Computed values

Sc3HfN4 (P6_3/mmc, hexagonal) by r²SCAN → unit-cell volume 182.7 Å³, number of atoms in the cell 16, volume per atom 11.42 Å³
NbPt3 (Pm-3m, cubic) by r²SCAN → unit-cell volume 62.75 Å³, number of formula units Z 1, volume per atom 15.69 Å³